DFT results

Formula, Space group, Method, Remark, Result
MgCrO4, Cmcm, SevenNet-0 (machine-learned potential), -, volume of the conventional unit cell 307.6 Å³; number of formula units Z 4
Rb2MgCrH6, P-3m1, r2SCANh, -, cell volume V 158.0 Å³; number of formula units Z 1; volume per atom 15.80 Å³
Mg2MnF6, P-31m, r²SCAN, -, conventional cell volume (Z = 1) 103.0 Å³
L21 Co2FeSi, -, r2SCANh, -, unit cell volume 175.0 Å³; number of atoms in the cell 16
AlHf3N4, Pm-3m, r²SCAN, -, conventional cell volume 89.20 Å³; number of atoms in the cell 8
Lu3C2, C2/m, r²SCAN, -, unit cell volume (20 atoms) 367.2 Å³
LaRuCo2, C2/m, GGA-PBEsol, doubtful: it relaxed to a cell whose proportions differ from the given one's by over 8%, unit cell volume (8 atoms) 144.6 Å³
CuPt-ordered In2PAs, -, GGA-PBE, -, volume of the conventional unit cell (hexagonal axes) 340.9 Å³; number of formula units Z 3; volume per atom 28.41 Å³
RuFeSi4, P4/mmm, PET-OMat-S (machine-learned potential), -, unit cell volume (6 atoms) 84.26 Å³; volume per atom 14.04 Å³
Pb2BiTaO6, Amm2, GGA-PBE, -, cell volume V 358.1 Å³; number of atoms in the cell 20
Ba2Sn, Pnma, GGA-PBE, -, cell volume V (12 atoms) 538.0 Å³
L10-ordered FeAu, -, r²SCAN, -, cell volume V (2 atoms) 30.12 Å³; volume per atom 15.06 Å³